{"formula": "V2Co9Zn", "sg": "P4/mmm", "xc": "r2SCAN meta-GGA", "electric field gradient (EFG) Vzz at vanadium nuclei [×10²¹ V/m²]": 0.44, "EFG asymmetry (V)": 0.00, "magnitude of the V quadrupole coupling constant [MHz]": 0.557, "highest zero-field quadrupole resonance frequency of the V nuclei [MHz]": 0.119, "electric field gradient (EFG) Vzz at zinc nuclei [×10²¹ V/m²]": 0.68, "EFG asymmetry (Zn)": 0.00}
{"formula": "Na3VBr6", "sg": "C2", "xc": "r2SCAN + SOC", "spin-only saturation magnetization μ₀M_s [T]": 0.08}